Within r2SCAN meta-GGA, Ba3YbTa2O9 (space group P-3m1) is found to have an electrons per atom (filled shells, Ta 5d) of 2.4, a band centre from the Fermi level (filled shells, Ta 5d) of -6.95 eV, an electrons per atom (filled shells, O 2p) of 5.0 and a band centre from the Fermi level (filled shells, O 2p) of -5.63 eV.

Within HSE06 hybrid DFT, PbHfTiSnO$_6$ (space group R3m) is found to have a calculated least direct gap of 3.22 eV and a calculated band gap with spin-orbit coupling of 2.97 eV.

Na$_2$BeGeAs$_2$ (space group P3m1) was studied in r2SCAN meta-GGA, where its formation energy equals -0.4 eV/atom.

Within r2SCAN+rVV10, F-43m ZnS(110) on Cmc21 Si2N2O(110) is found to have a work of separation of 0.764 J/m², a shortest distance across of 1.95 Å and an interface dipole of -0.782 eV.

Within r2SCAN+rVV10 shifted to the HSE06 gap, Rb$_2$HoTmSe$_4$ (space group P2/m) (remark: 4f levels left out) is found to have a calculated onset above band gap of 0.82 eV, an onset of direct absorption at 10 per μm of 3.62 eV, a direct absorption at 589 nm of 0.00 per μm and an efficiency of an ideal solar cell 0.5 μm thick by direct absorption of 0.9 %.

Within r2SCAN meta-GGA, Mo$_5$Ge$_3$ (space group I4/mcm) (calculated at 600 K) is found to have a cubic forces at classical thermal displacements percent of harmonic of 19, a four phonon percent of heat carrying phonons scattering of 10 and a tunnelling percent of conductivity of 11.

orthorhombic silicon disulfide was studied in HSE06 hybrid DFT, where its calculated band gap equals 4.0 eV.

A Li interstitial defect in γ-tellurium dioxide (defect formation energy minimized over growth conditions) was studied in r2SCAN with HSE06 band edges (remark: further charges may be stable), where its formation energy with Fermi level in mid gap equals 0.80 eV.

Within r2SCAN meta-GGA, Ba$_2$AcNbO$_6$ (space group R$\bar{3}$) is found to have an energy above hull of 15 meV/atom, a cohesive energy of 6.35 eV/atom, a density of 6.83 g/cm³ and a formation energy with spin-orbit coupling of -3.245 eV/atom.

Within PET-OMat-S (machine-learned potential), Ir$_2$CoNi (space group I$\bar{4}$m2) is found to have a formation energy of 0.0 eV/atom.

Within r2SCAN meta-GGA, SrMgIn$_3$ (space group I$\bar{4}$m2) is found to have an elastic constant (C11) of 75.0 GPa, an elastic constant (C12) of 24.0 GPa, an elastic constant (C13) of 22.8 GPa, an elastic constant (C33) of 91.7 GPa, an elastic constant (C44) of 30.5 GPa and an elastic constant (C66) of 22.7 GPa.

Within r2SCAN meta-GGA, Sn$_3$GeO$_8$ (space group Immm) is found to have an electron mass (along a) of 0.20 m_e, an electron mass (along b) of 0.24 m_e and an electron mass (along c) of 0.25 m_e.